DFT results

formula & space group & case & method & remark & result \\
\hline
LiN3 & C2/m & S on N's site, site 4i at 0.38 0 0.26 & r2SCAN with HSE06 band edges & further charges may be stable & PL band width W(300 K) for hole capture by the -1 state 0.72 eV \\
V₂O₃(SeO₃)₂ & P2₁/c, monoclinic & Mo replacing vanadium (Mo(V)), Wyckoff 4e, x = 0.04, y = 0.17, z = 0.43 & r2SCAN+rVV10 with HSE06 band edges & - & PL band width W(300 K) for hole capture by the 0 state 0.47 eV \\
CdZnS2 & Pna21 & S on Cd's site & r2SCAN with HSE06 band edges & - & PL band width W(300 K) for hole capture by the -1 state 0.45 eV \\
strontium vanadate fluorapatite (Sr₅V₃O₁₂F) & - & F-on-O antisite (F(O)), 12i position, fractional coordinates 0.09, 0.34, 0.57 & r2SCAN with HSE06 band edges & further charges may be stable & PL band width W(300 K) for hole capture by the 0 state 0.76 eV \\
ZnPdF₆ & R3̄, rhombohedral & F interstitial (Fᵢ) & r2SCAN with HSE06 band edges & - & PL band width W(300 K) for hole capture by the -1 state 0.57 eV \\
skutterudite IrAs₃ & - & Te replacing As (TeAs) & r2SCAN with HSE06 band edges & further charges may be stable & emission linewidth at 300 K for electron capture by the +1 charge state 0.23 eV \\
YAl3N4 & Cm & Mg on Y's site & HSE & - & emission linewidth at 300 K for electron capture by the 0 charge state 0.60 eV \\
Ga₅P₃Se₃ & Pmm2, orthorhombic & P-on-Ga antisite (PGa), Wyckoff position 1a (0, 0, 0) & r2SCAN with HSE06 band edges & further charges may be stable & PL band width W(300 K) for hole capture by the -1 state 0.33 eV \\
Ba₅Si₂N₆ & P2₁2₁2₁, orthorhombic & N-on-Si antisite (NSi), Wyckoff position 4a (0.19, 0.38, 0.15) & r2SCAN with HSE06 band edges & - & emission linewidth at 300 K for electron capture by the 0 charge state 0.48 eV \\
BaSb₂O₆ & P3̄1m, trigonal & C replacing O (CO) & r2SCAN with HSE06 band edges & further charges may be stable & PL band width W(300 K) for hole capture by the 0 state 0.63 eV \\
Ga₄SiO₈ & C2/m, monoclinic & Mn replacing Ga (MnGa), 4i position, fractional coordinates 0.46, 0, 0.28 & r2SCAN with HSE06 band edges & further charges may be stable & emission linewidth at 300 K for electron capture by the +1 charge state 0.80 eV \\
kappa-Al₂O₃ & - & S replacing O (SO), Wyckoff position 4a (0.02, 0.82, 0.13) & r2SCAN with HSE06 band edges & further charges may be stable & emission linewidth at 300 K for electron capture by the +1 charge state 0.81 eV \\